{"formula": "Mg2Co2In", "sg": "Immm", "xc": "r2SCAN", "maximum ρλ over the transport axes [×10⁻¹⁶ Ω m²]": 144}
{"formula": "AuCu3-type YbSn3(111) surface", "case": "10.7 Å film", "xc": "r2SCAN", "DOS near E_F (about ±0.2 eV) [states/eV per atom]": 0.378}
{"formula": "Ta3NiB7", "sg": "Cmcm", "xc": "r2SCAN", "Ta 5d partial density of states at the Fermi level per eV per Ta atom": 0.52, "Ni 3d partial density of states at the Fermi level per eV per Ni atom": 0.64, "B 2p partial density of states at the Fermi level per eV per B atom": 0.13}
{"formula": "Ag2OF", "sg": "P-3m1", "xc": "r2SCAN", "remark": "the magnetic order is undecided", "largest site-resolved magnetic moment [μ_B]": 0.27, "saturation magnetization [T]": 0.05, "magnitude of the spin polarisation of the Fermi-level density of states [%]": 37, "energy change from FM to the most stable non-FM ordering [meV per magnetic atom]": -7}